{"formula": "Au2BaSi2", "sg": "Fddd", "xc": "r²SCAN", "convex hull distance ΔE_hull [meV per atom]": 36, "crystal binding energy relative to isolated atoms [eV/atom]": 4.14, "N(EF) [per eV per atom]": 0.29, "band value of the electronic specific heat coefficient [mJ/(mol K²)]": 3.40, "ρ_calc [g/cm³]": 8.49, "ΔHf (incl. SOC) [eV/atom]": -0.514}
{"formula": "LaFeSi2", "sg": "P-1", "xc": "r²SCAN", "convex hull distance ΔE_hull [meV per atom]": 14, "crystal binding energy relative to isolated atoms [eV/atom]": 5.05, "N(EF) [per eV per atom]": 0.42, "band value of the electronic specific heat coefficient [mJ/(mol K²)]": 3.96, "ρ_calc [g/cm³]": 5.63}
{"formula": "AuCoSc2", "sg": "P4/mmm", "xc": "r²SCAN", "convex hull distance ΔE_hull [meV per atom]": 0.0, "crystal binding energy relative to isolated atoms [eV/atom]": 4.66, "N(EF) [per eV per atom]": 0.43, "band value of the electronic specific heat coefficient [mJ/(mol K²)]": 4.08, "ρ_calc [g/cm³]": 8.20, "ΔHf (incl. SOC) [eV/atom]": -0.622}
{"formula": "MnMo7", "sg": "R-3m", "xc": "r²SCAN", "convex hull distance ΔE_hull [meV per atom]": 52, "crystal binding energy relative to isolated atoms [eV/atom]": 5.28, "N(EF) [per eV per atom]": 0.62, "band value of the electronic specific heat coefficient [mJ/(mol K²)]": 11.60, "ρ_calc [g/cm³]": 9.78}
{"formula": "Ni4FeMn", "sg": "C2/m", "xc": "r²SCAN", "convex hull distance ΔE_hull [meV per atom]": 95, "crystal binding energy relative to isolated atoms [eV/atom]": 4.51, "N(EF) [per eV per atom]": 0.59, "band value of the electronic specific heat coefficient [mJ/(mol K²)]": 8.34, "ρ_calc [g/cm³]": 8.48}
{"formula": "AlMgBaSi2", "sg": "I-4m2", "xc": "r²SCAN", "convex hull distance ΔE_hull [meV per atom]": 58, "crystal binding energy relative to isolated atoms [eV/atom]": 3.66, "N(EF) [per eV per atom]": 0.39, "band value of the electronic specific heat coefficient [mJ/(mol K²)]": 4.60, "ρ_calc [g/cm³]": 3.60}
{"formula": "RhRu5V2", "sg": "I4/mmm", "xc": "r²SCAN", "convex hull distance ΔE_hull [meV per atom]": 85, "crystal binding energy relative to isolated atoms [eV/atom]": 5.93, "N(EF) [per eV per atom]": 1.01, "band value of the electronic specific heat coefficient [mJ/(mol K²)]": 18.96, "ρ_calc [g/cm³]": 10.97}
{"formula": "Pt4B", "sg": "P4/nmm", "xc": "r²SCAN", "convex hull distance ΔE_hull [meV per atom]": 61, "crystal binding energy relative to isolated atoms [eV/atom]": 5.91, "N(EF) [per eV per atom]": 0.54, "band value of the electronic specific heat coefficient [mJ/(mol K²)]": 6.35, "ρ_calc [g/cm³]": 18.87, "ΔHf (incl. SOC) [eV/atom]": -0.108}